compound	symmetry	system	theory	result	observed
Tl2CrCl5	P4/mmm	-	r²SCAN+U+rVV10	Tl 6s electron count per atom (filled states) 2.0; centre of gravity of the occupied Tl 6s states with respect to the top of the valence band -2.84 eV; Tl 6p electron count per atom (filled states) 0.7; Cr 3d electron count per atom (filled states) 4.5; centre of gravity of the occupied Cr 3d states with respect to the top of the valence band -2.40 eV; Cl 3p electron count per atom (filled states) 5.4	-
GdNi3	R-3m	-	r2SCAN	DOS at EF 0.73 per eV per atom	-
Ba2RhZn	P21/m	-	r2SCAN	Drude plasma energy ħΩ_p 2.62 eV; Fermi velocity vF (rms) 4.22 ×10⁵ m/s; product of electrical resistivity ρ and carrier mean free path λ 32.3 ×10⁻¹⁶ Ω m²; minimum plasma frequency 2.19 eV; ωp,max 2.85 eV; resistivity–mean free path product along the best axis 27.7 ×10⁻¹⁶ Ω m²	-
Rb2BaSrBr6	P21/c	-	r²SCAN+rVV10	atomic volume 39.3 Å3/atom	-
Cr2CAs	R-3m	-	r2SCAN	Cr-3d N(EF) per eV per Cr atom 0.36; C-2p N(EF) per eV per C atom 0.086; As-4s N(EF) per eV per As atom 0.021; As-4p N(EF) per eV per As atom 0.31	-
BiCrO4F	C2/m	-	r2SCAN	C44 12.9 GPa; C55 31.6 GPa; C66 0.2 GPa; C15 9.9 GPa; C25 -4.9 GPa; C35 5.5 GPa	-
CuSbTe2 (copper antimony ditelluride)	P3m1	-	HSEsol	calculated direct gap Eg^dir 0.85 eV; density 6.64 g/cm³; energy above the lowest-energy combination of other phases 23 meV/atom	-
MgCoF5	P21/c	-	r²SCAN+U shifted to the HSE06 gap	refractive index n (λ → ∞) 1.53; electronic contribution to the dielectric constant 2.35; RI at 589 nm 1.56; long-wavelength birefringence 0.069; birefringence at 589 nm 0.080; Abbe coefficient 27	-
La3Cu4Si4	Immm	-	r2SCAN	DOS at EF 0.29 per eV per atom	-
BaMn2As2	I4/mmm	at 300 K	r2SCAN	upper cut-off frequency enclosing 50% of the integrated spectral thermal conductivity κ(ω) for 100 nm grains 68 cm⁻¹; upper cut-off frequency enclosing 90% of the integrated spectral thermal conductivity κ(ω) for 100 nm grains 184 cm⁻¹	-
Bi2Te3 (bismuth(III) telluride)	P-3m1	+2% isotropic strain within the (0001) plane	rev-vdW-DF2	calculated Eg (direct) 0.381 eV	unstrained Bi2Te3 (R-3m): smallest direct gap = 0.18 eV
InGa2Cl7	Pna21	-	r²SCAN+rVV10	electron density-of-states effective mass 4.1 m_e; conduction-band effective DOS at 300 K 2.1e+20 cm^-3; spacing of the two lowest CBs 0.00 eV; effective mass of holes 2.1 m_e; hole DOS mass mdh 2.0 m_e; valence band effective density of states Nv at 300 K 7.2e+19 cm^-3	-
Mg4Au2Zn	R-3m	-	r2SCAN	unit-cell edge length a 4.574 Å; lattice constant c 22.00 Å	-
La2Ni4AlSi3	P-4m2	-	r2SCAN	La-site Vzz 6.32 ×10²¹ V/m²; lanthanum electric field gradient (EFG) asymmetry parameter 0.29; La quadrupolar coupling magnitude 31.5 MHz; La NQR frequency ν_NQR (highest line) 6.69 MHz; Al-site Vzz -1.65 ×10²¹ V/m²; aluminum electric field gradient (EFG) asymmetry parameter 0.00	-
MgPdInSn	P3m1	-	PET-MAD-S 1.6 (machine-learned potential)	formation energy -0.35 eV/atom	-
MgCdZn2Se4	I-42m	point defect H_i, at the chemical potential limit most favorable to the defect	r²SCAN+rVV10 with HSE06 band edges	midgap formation energy 1.79 eV	-